Calculated properties

- film of CuInSe<sub>2</sub>(103) on CuAlTe<sub>2</sub>(103), coincidence cell 2: r2SCAN+rVV10 with dielectric-dependent hybrid r2SCAN band edges (remark: not checked against measurements) valence band offset of CuInSe<sub>2</sub> with respect to CuAlTe<sub>2</sub> -0.23 eV, conduction band offset of CuInSe<sub>2</sub> with respect to CuAlTe<sub>2</sub> -1.69 eV
- Ca7Ni4Si13 (P4/m): r2SCAN ρλ product along the least favorable axis 56.6 ×10⁻¹⁶ Ω m²
- hexagonal tungsten bronze-type AlF<sub>3</sub>, point defect Ho<sub>Al</sub>, site 8d at 0.25 0.25 0: r2SCAN with HSE06 band edges ZPL (e⁻ capture at q = +1) 8.19 eV, Franck–Condon relaxation energy on electron trapping by the +1 charge state 2.55 eV, average phonon energy for electron capture in charge state +1 58 meV, lower-bound Huang-Rhys factor for capture of an electron by the defect with charge +1 44.4, classical activation energy for non-radiative electron capture by a centre of charge +1 3.10 eV, luminescence band maximum for radiative capture of an electron by the defect with charge +1 5.63 eV
- C<sub>4</sub>H<sub>9</sub>PO<sub>4</sub>S (Pc): r2SCAN+D4 V/N 11 Å^3/atom
- NiCu<sub>2</sub>Cl<sub>6</sub> (C2/m), (001) surface: r2SCAN+U VBM depth below vacuum 7.4 eV
- SrYAgS3 (C2/m): r2SCAN C44 34.9 GPa, C55 28.3 GPa, C66 25.6 GPa, C15 0.8 GPa, C25 -1.1 GPa, C35 -1.2 GPa
- Cd2Ge2Sb3P (C2): HSE06 theoretical bandgap 0.5 eV
- Na2UO4 (Pbam): r2SCAN Pugh's ratio B/G 1.77, speed of sound (longitudinal) 4.38 km s⁻¹, transverse acoustic velocity 2.49 km s⁻¹, average sound speed v<sub>avg</sub> 2.76 km s⁻¹, characteristic Debye temperature Θ 343 K, minimum lattice thermal conductivity 0.90 W/(m·K)
- Zn<sub>8</sub>Cu<sub>4</sub>Sc (I4/mmm): r2SCAN Cu–Cu nearest-neighbor distance 2.45 Å, first-neighbor distance r(Cu–Zn) 2.48 Å, first-neighbor distance r(Sc–Zn) 2.96 Å
- IrNi<sub>2</sub>Si (P4/mmm): r2SCAN ħω_p 3.32 eV, square root of the mean-square Fermi velocity 3.41 ×10⁵ m/s, ρ<sub>0</sub> × λ 16.9 ×10⁻¹⁶ Ω m², smallest principal plasma frequency 3.30 eV, largest principal value of ω<sub>p</sub> 3.34 eV, ρλ product along the best axis 16.0 ×10⁻¹⁶ Ω m²
- Pr<sub>3</sub>SbO<sub>7</sub> (Cmcm): r2SCAN C11 271 GPa, C12 99.1 GPa, C13 124 GPa, C22 194 GPa, C23 54.8 GPa, C33 255 GPa
- RuNpMgO<sub>6</sub> (Pmmm): r2SCAN net magnetic moment μ 0.0 μ_B/atom